DFT results

At the PET-OMAD-S (machine-learned potential) level, ilmenite-type magnesium titanium trioxide (MgTiO3) (at 5 GPa) shows a wavenumber of the lowest-lying optical phonon at the Brillouin zone centre (negative if imaginary) of 221.4 cm⁻¹, an orientation-averaged linear thermal expansion coefficient α_L(300 K) of 7.532 ×10⁻⁶ K⁻¹, an overall Grueneisen parameter (T = 300 K) of 1.397, a heat capacity at 300 K under constant pressure of 91.55 J/(mol K) and an entropy at 298.15 K of 72.80 J/(mol K). Experiment gives MgTiO3 (R-3) at ambient pressure a linear thermal expansion coefficient of 9.2 10⁻⁶/K (313 to 673 K, commercial dielectric ceramic grade). Experiment gives MgTiO3 (geikielite, R-3) at ambient pressure a heat capacity of 91.9 J/(mol K) (298.15 K). Experiment gives MgTiO3 (geikielite, rhombohedral, R-3) at ambient pressure a standard entropy of 17.82 cal/(mol K) (298 K).